DFT results

crystal	symmetry	functional	result
HfMnP	P-62m	r2SCAN	cell volume V 130.0 Å³; number of atoms in the cell 9
copper niobate (CuNb2O6)	I222	r2SCAN+U	volume of the conventional unit cell 428.0 Å³; number of formula units Z 4